Calculated properties

compound, symmetry, case, functional, remark, surface energy γ [J/m^2]
(1 1 0)-oriented ZnBe31O32 surface, P-4m2, -, DFT (r2SCAN), -, 3.90
Ti2NbIn, Fm-3m, "(110) surface, 6.9 Å film", hybrid DFT (HSE06), doubtful: it includes the strain energy of another functional's geometry, 1.95
(3 1 1)-oriented PdAl2 surface, Fm-3m, -, DFT (r2SCAN), -, 1.33
(10-10)-oriented delafossite YCuO2 surface, R-3m, 4.1 Å thick film, DFT (PBEsol), -, 2.02
NiAl3, Pnma, "(121) surface, no spin", DFT (r2SCAN), -, 1.51
HfTa2N, P4/nmm, "(100) surface, 9.8 Å film", DFT (PBEsol), -, 2.71
(10-11)-oriented DyAl3 surface, R-3m, terminated by half a layer of DyAl over Dy, DFT (r2SCAN), -, 1.31
CdZn2Se3, Cc, (010) surface, r2SCAN+rVV10, -, 0.51
Bi2O2(TeO3), Aem2, (1 0 0) facet, DFT (r2SCAN), -, 0.17
AgTe7, C2, (31-1) surface, r2SCAN+rVV10, -, 0.29
Tb4RuTe, Pnma, (100) surface, DFT (r2SCAN), -, 0.87
(10-10)-oriented Ca2RhAl3 surface, P63/mmc, 14.4 Å thick film, PET-OMat-S (machine-learned potential), -, 0.75